Task: estimate the PBEsol result for Mn2Ta2O7(0 1 0) surface in C2/m, #12 (8.9 Å film) (remark: not the ground state).
Answer: VBM depth below vacuum 5.11 eV

Q: What does HSE06 give for Na2PdF4(1 1 -1) surface in P21/c, #14 (outermost layer F, subsurface F and F, from the bulk band edges)?
A: The VBM depth below vacuum is 6.96 eV.

Task: estimate the rev-vdW-DF2 result for Sr2Cu2HfSe5(0 1 0) surface in C2/m, #12 (4.0 Å film).
Answer: VBM depth below vacuum 5.20 eV

Task: estimate the HSE06 result for a (100) film of Ba2TiSe4 (about 7 Å thick (on the ordered crystal's own axes), with S for the outermost Se).
Answer: VBM depth below vacuum 4.46 eV

Task: estimate the HSE06 result for alpha-vanadium(V) oxide(0 0 1) surface in Pmmn, #59 (outermost layer O, subsurface V, from the bulk band edges).
Answer: VBM depth below vacuum 9.64 eV

Q: What does r2SCAN+rVV10 give for K2OsCOBr5(0 1 1) surface in Pnma, #62 (outermost layer O, subsurface KBr, from the bulk band edges)?
A: The VBM depth below vacuum is 6.07 eV.

Q: What does r²SCAN give for Y2IrO6(1 0 -2) surface in P21/c, #14?
A: The VBM depth below vacuum is 6.52 eV.

Q: What does r2SCAN+rVV10 give for Zn3BeTe4(2 1 0) surface in P-43m, #215 (outermost layer Be (out of ZnBe), subsurface Te, half a layer of Zn and Te, from the bulk band edges)?
A: The VBM depth below vacuum is 5.17 eV.

Q: What does HSE06 give for Ti3Ni4Sb4(1 0 1) surface in I-42m, #121 (outermost layer half a layer of Sb, subsurface Ni, from the bulk band edges)?
A: The VBM depth below vacuum is 4.76 eV.

Q: What does HISS give for the (010) surface of In5NP2As2 in Cm (6.1 Å film)?
A: The VBM depth below vacuum is 5.77 eV.

Task: estimate the r2SCAN+rVV10 result for zinc cyanamide(01-12) surface in R-3m, #166.
Answer: VBM depth below vacuum 5.25 eV

Q: What does r²SCAN give for cubic boron phosphide(1 1 0) surface (19.2 Å film)?
A: The VBM depth below vacuum is 5.67 eV.

Task: estimate the HSE06 result for Bi7O5F11(1 0 0) surface in C2, #5 (outermost layer F, subsurface BiF, from the bulk band edges).
Answer: VBM depth below vacuum 7.67 eV

Task: estimate the HSE06 result for the (11-1) surface of Cu2ZnSnSeS3 in P1 (ending in S over CuZn, from the bulk band edges).
Answer: VBM depth below vacuum 6.28 eV

Task: estimate the vdW-DF3-opt1 result for BaBePH(11-20) surface in P3m1, #156 (13.9 Å film).
Answer: VBM depth below vacuum 3.85 eV

Q: What does PBEsol give for RbScGeCl6(11-20) surface in P312, #149 (13.3 Å film)?
A: The VBM depth below vacuum is 6.46 eV.